Pt2Ni3 (P-1) by r²SCAN -> unit cell volume 127.3 Å³, number of atoms in the cell 10, volume per atom 12.73 Å³
Cu8Co (I4/mmm) by GGA-PBEsol -> unit cell volume 203.1 Å³, number of formula units Z 2
Sn3Pb7 (C2/m) by GGA-PBEsol -> unit cell volume (Z = 2) 580.3 Å³, volume per atom 29.02 Å³
A15 AuV3 by HSE -> unit cell volume 112.3 Å³, number of atoms in the cell 8
In2Cu2Co2TiZr (P-4m2) by MACE-MPA-0 (machine-learned potential) -> unit cell volume 122.7 Å³, number of formula units Z 1
Co2Cu2Al3 (I4mm) by HSE (remark: doubtful) -> unit cell volume 175.6 Å³, number of formula units Z 2, volume per atom 12.54 Å³
V16InMg30CuO72 (P3) by r²SCAN -> unit cell volume (120 atoms) 1195 Å³
Al5InP6 (P31m) by GGA-PBE -> unit cell volume 259.9 Å³, number of formula units Z 1
PdCoGe (P4/nmm) by GGA-PBEsol -> unit cell volume 79.33 Å³, number of atoms in the cell 6, volume per atom 13.22 Å³
VK2F5 (P4/mmm) by r²SCAN -> unit cell volume 138.6 Å³, number of atoms in the cell 8, volume per atom 17.32 Å³
Ru5Ni (Cmmm) by SevenNet-0 (machine-learned potential) -> unit cell volume 162.1 Å³, number of atoms in the cell 12, volume per atom 13.51 Å³
ZnLi3 (Fm-3m) by MACE-MPA-0 (machine-learned potential) -> unit cell volume 266.7 Å³, number of formula units Z 4, volume per atom 16.67 Å³